Calculated properties

PBEsol+DMFT predicts that Mo$_2$CoPt (space group No. 139) has a max. long-lived d moment (PM state) of 0.294 Bohr magnetons, a max. instantaneous d moment of 1.756 Bohr magnetons and a mass enhancement factor of 1.282.